Cu2HgSiSe2Te2 (Ama2) was studied in PET-MAD-S 1.6 (machine-learned potential), where its cell volume per atom equals 25.4 Å³ per atom.